DFT results

ScAlCO (R-3m), temperature: 300, grain: 20 / Boltzmann equation in r2SCAN / lattice thermal conductivity (κxx + κyy + κzz)/3 at 300 K (r2SCAN, BTE): 17.28 W m-1 K-1 / smallest eigenvalue of the κL tensor at 300 K (r2SCAN-BTE): 16.88 W m-1 K-1 / anisotropy factor κ_lat(max)/κ_lat(min) at T = 300 K from the BTE with the r2SCAN meta-GGA: 1.04 / average frequency-normalised phonon linewidth at 300 K (Boltzmann transport, r2SCAN): 2.11 % / wave-like tunneling fraction of the lattice thermal conductivity at 300 K from the Boltzmann transport equation with r2SCAN: 1.80 % / r2SCAN orientationally averaged lattice thermal conductivity κ_lat for 20 nm grains at 300 K: 5.99 W m-1 K-1
CuCdGaS3 (Cc), temperature: 300 / Boltzmann equation in r2SCAN+rVV10 / lattice thermal conductivity (κxx + κyy + κzz)/3 at 300 K (r2SCAN, BTE): 4.74 W m-1 K-1 / smallest eigenvalue of the κL tensor at 300 K (r2SCAN-BTE): 4.34 W m-1 K-1 / anisotropy factor κ_lat(max)/κ_lat(min) at T = 300 K from the BTE with the r2SCAN meta-GGA: 1.24 / average frequency-normalised phonon linewidth at 300 K (Boltzmann transport, r2SCAN): 2.30 % / wave-like tunneling fraction of the lattice thermal conductivity at 300 K from the Boltzmann transport equation with r2SCAN: 3.00 %
Mg2SiO4 (Fd-3m), temperature: 300 / Boltzmann equation in r2SCAN / lattice thermal conductivity (κxx + κyy + κzz)/3 at 300 K (r2SCAN, BTE): 33.18 W m-1 K-1 / smallest eigenvalue of the κL tensor at 300 K (r2SCAN-BTE): 33.18 W m-1 K-1 / anisotropy factor κ_lat(max)/κ_lat(min) at T = 300 K from the BTE with the r2SCAN meta-GGA: 1.00 / average frequency-normalised phonon linewidth at 300 K (Boltzmann transport, r2SCAN): 0.80 % / wave-like tunneling fraction of the lattice thermal conductivity at 300 K from the Boltzmann transport equation with r2SCAN: 2.00 %; vs experimental value: Mg2SiO4 (forsterite, Pnma): thermal conductivity = 3.46 W/(m K) (ceramic)
rhombohedral Mg3H4O (R-3m), temperature: 300 / Boltzmann equation in r2SCAN+rVV10 / lattice thermal conductivity (κxx + κyy + κzz)/3 at 300 K (r2SCAN, BTE): 18.20 W m-1 K-1 / mean relative phonon linewidth at 300 K (dispersion-corrected r2SCAN): 1.4 % / wave-like tunneling fraction of the lattice thermal conductivity at 300 K from the Boltzmann transport equation with r2SCAN: 1.00 %
orthorhombic ordered Rb0.5Na0.5AlBiSb3 (Pmn21), temperature: 300 / Boltzmann equation in r2SCAN+rVV10 / lattice thermal conductivity (κxx + κyy + κzz)/3 at 300 K (r2SCAN, BTE): 0.78 W m-1 K-1 / smallest eigenvalue of the κL tensor at 300 K (r2SCAN-BTE): 0.41 W m-1 K-1 / anisotropy factor κ_lat(max)/κ_lat(min) at T = 300 K from the BTE with the r2SCAN meta-GGA: 3.66 / average frequency-normalised phonon linewidth at 300 K (Boltzmann transport, r2SCAN): 3.22 % / wave-like tunneling fraction of the lattice thermal conductivity at 300 K from the Boltzmann transport equation with r2SCAN: 11.01 %
orthorhombic ordered Hg0.25Cd0.75Se (Pmn21), temperature: 300 / Boltzmann equation in r2SCAN+rVV10 / lattice thermal conductivity (κxx + κyy + κzz)/3 at 300 K (r2SCAN, BTE): 1.09 W m-1 K-1 / smallest eigenvalue of the κL tensor at 300 K (r2SCAN-BTE): 0.94 W m-1 K-1 / anisotropy factor κ_lat(max)/κ_lat(min) at T = 300 K from the BTE with the r2SCAN meta-GGA: 1.31 / mean relative phonon linewidth at 300 K (dispersion-corrected r2SCAN): 3.3 % / wave-like tunneling fraction of the lattice thermal conductivity at 300 K from the Boltzmann transport equation with r2SCAN: 10.99 %
orthorhombic Mg3Te2Se (Cmc21), temperature: 300 / Boltzmann equation in r2SCAN+rVV10 / lattice thermal conductivity (κxx + κyy + κzz)/3 at 300 K (r2SCAN, BTE): 7.68 W m-1 K-1 / smallest eigenvalue of the κL tensor at 300 K (r2SCAN-BTE): 6.96 W m-1 K-1 / anisotropy factor κ_lat(max)/κ_lat(min) at T = 300 K from the BTE with the r2SCAN meta-GGA: 1.26 / average frequency-normalised phonon linewidth at 300 K (Boltzmann transport, r2SCAN): 0.83 % / wave-like tunneling fraction of the lattice thermal conductivity at 300 K from the Boltzmann transport equation with r2SCAN: 1.05 %
tetragonal MgGa2GeN4 (I-42m), temperature: 300 / Boltzmann equation in r2SCAN / lattice thermal conductivity (κxx + κyy + κzz)/3 at 300 K (r2SCAN, BTE): 91.35 W m-1 K-1 / lowest directional κL at 300 K (r2SCAN): 91.0 W m-1 K-1 / anisotropy factor κ_lat(max)/κ_lat(min) at T = 300 K from the BTE with the r2SCAN meta-GGA: 1.01 / average frequency-normalised phonon linewidth at 300 K (Boltzmann transport, r2SCAN): 0.41 % / wave-like tunneling fraction of the lattice thermal conductivity at 300 K from the Boltzmann transport equation with r2SCAN: 0.13 %
rhombohedral Ag2CdGa12Te20 (R3), temperature: 300 / Boltzmann equation in r2SCAN+rVV10 / lattice thermal conductivity (κxx + κyy + κzz)/3 at 300 K (r2SCAN, BTE): 0.75 W m-1 K-1 / smallest eigenvalue of the κL tensor at 300 K (r2SCAN-BTE): 0.72 W m-1 K-1 / anisotropy factor κ_lat(max)/κ_lat(min) at T = 300 K from the BTE with the r2SCAN meta-GGA: 1.13 / mean relative phonon linewidth at 300 K (dispersion-corrected r2SCAN): 1.9 % / coherence fraction κC/(κP + κC) at 300 K in vdW-corrected r2SCAN: 13 %
orthorhombic PbPtSe3 (Pnma), temperature: 300 / Boltzmann equation in r2SCAN+rVV10 / lattice thermal conductivity (κxx + κyy + κzz)/3 at 300 K (r2SCAN, BTE): 2.19 W m-1 K-1 / smallest eigenvalue of the κL tensor at 300 K (r2SCAN-BTE): 0.75 W m-1 K-1 / anisotropy factor κ_lat(max)/κ_lat(min) at T = 300 K from the BTE with the r2SCAN meta-GGA: 6.31 / average frequency-normalised phonon linewidth at 300 K (Boltzmann transport, r2SCAN): 1.20 % / wave-like tunneling fraction of the lattice thermal conductivity at 300 K from the Boltzmann transport equation with r2SCAN: 4.46 %
tetragonal Be4Si3P2Se3 (P-4m2), temperature: 300, grain: 20 / Boltzmann equation in r2SCAN / lattice thermal conductivity (κxx + κyy + κzz)/3 at 300 K (r2SCAN, BTE): 54.25 W m-1 K-1 / smallest eigenvalue of the κL tensor at 300 K (r2SCAN-BTE): 30.53 W m-1 K-1 / anisotropy factor κ_lat(max)/κ_lat(min) at T = 300 K from the BTE with the r2SCAN meta-GGA: 2.17 / average frequency-normalised phonon linewidth at 300 K (Boltzmann transport, r2SCAN): 0.25 % / wave-like tunneling fraction of the lattice thermal conductivity at 300 K from the Boltzmann transport equation with r2SCAN: 0.28 % / r2SCAN orientationally averaged lattice thermal conductivity κ_lat for 20 nm grains at 300 K: 8.81 W m-1 K-1